Q: What does HSE give for BaO8S2Sr [#148] (15 GPa)?
A: The change in volume is -18.49 %.

Task: estimate the HSE result for MgB2GeO6 [R-3] (at 8 GPa).
Answer: change in volume -4.390 %

Task: estimate the GGA-PBEsol result for the Rh-Fe compound Rh4Fe [#166] (4 GPa).
Answer: change in volume -1.446 %

Q: What does r²SCAN give for chalcopyrite CuInSe2 [I-42d] (at 4 GPa)?
A: The change in volume is -5.511 %.

Q: What does HSE06+D3 give for Cl3Si [#148] (2 GPa)?
A: The change in volume is -18.14 %.

Task: estimate the r²SCAN result for Al4N3P [#156] (12 GPa).
Answer: change in volume -6.456 %

Q: What does r²SCAN give for the Y-Cu-Ga compound Y5Cu4Ga [#123] (4 GPa)?
A: The change in volume is -4.887 %.

Task: estimate the r2SCAN+rVV10 result for S3Se3Sn2Ti [#156] (0.5 GPa).
Answer: change in volume -1.687 %

Task: estimate the HSE06+D3 result for AsCl3 [R-3] (at 4 GPa).
Answer: change in volume -30.15 %

Q: What does HSE give for Cd5MgS2Te4 [#156] (6 GPa)?
A: The change in volume is -10.33 %.

Task: estimate the HSE result for Na3In3SeS5 [P31m] (at 0.5 GPa).
Answer: change in volume -0.995 %

Task: estimate the GGA-PBEsol result for Bi2O2Se (bismuth oxyselenide) [#139] (10 GPa).
Answer: change in volume -8.819 %